Simulation summary

PET-OMat-S (machine-learned potential) run on TaVSi3C5 [P3m1] finished: shear modulus (Hill average) = 67.76 GPa, Young's modulus (Hill average) = 182.3 GPa, elastic constant C11 = 352.0 GPa, elastic constant C12 = 95.86 GPa, elastic constant C13 = 124.6 GPa, elastic constant C33 = 376.4 GPa
r²SCAN with HSE06 band edges run on Ni2Si on Si(110), with segregated As (remark: this method failed its lab check) finished: electron barrier = 0.17 eV, hole barrier = 0.95 eV
r²SCAN+rVV10 run on CeGeI6 [C2/m] finished: field gradient Vzz (Ge) = 3.93 ×10²¹ V/m², field gradient's asymmetry (Ge) = 0.42, quadrupole coupling size (Ge) = 18.6 MHz, highest NQR line (Ge) = 3.06 MHz
HSE run on Al4CON2(110) surface [I-42m], Al2CO-terminated, with Al2N2 beneath, from the bulk band edges finished: surface electron affinity = 3.34 eV
r²SCAN+rVV10 shifted to the HSE06 gap run on AuIn5Te8 [C2] finished: calculated onset above band gap = 0.58 eV, onset of direct absorption at 10 per μm = 1.87 eV, direct absorption at 589 nm = 18 per μm, efficiency of an ideal solar cell 0.5 μm thick by direct absorption = 18.1 %
r²SCAN run on Nb3Al2C [P4132], lead replacing niobium, sublattice concentration 1/24 finished: lattice constant a = 7.121 Å, mean distance from the doped site to its 2 nearest neighbours = 2.466 Å, change in volume per atom = 1.076 %
r²SCAN run on HfMoSi [Pnma] finished: rms displacement along one axis at 0 K (Hf) = 0.028 Å, rms displacement along one axis at 0 K (Mo) = 0.031 Å, rms displacement along one axis at 0 K (Si) = 0.043 Å
r²SCAN run on NiRu3Al4 [Pmmm] finished: mean interband ε2 from 800 to 2500 nm = 23
vdW-DF3-opt1 run on Ba4Pt2AuZn [P-6m2] (remark: doubtful: the average over energy may be far from the value at the Fermi level itself, and can even change the other way) finished: density of states within about 0.2 eV of the Fermi level = 0.748 states/eV per atom
r²SCAN run on BaCuSi2P3 [P21/m], excess electron self-trapped as a small polaron (remark: no self-trapped carrier was found) finished: trapping energy = 0.00 eV
r²SCAN shifted to the HSE06 gap run on Sr3MgGe2O8 [P-3m1] finished: refractive index at long wavelengths = 1.77, electronic permittivity = 3.13, refractive index at 589 nm = 1.79, birefringence at long wavelengths = 0.055, birefringence at 589 nm = 0.057, Abbe number = 52
r²SCAN+rVV10 run on Ccce AuSn4(010) on F-43m CdTe(100) (remark: this method failed a lab check: work of separation) finished: work of separation = 0.47 J/m²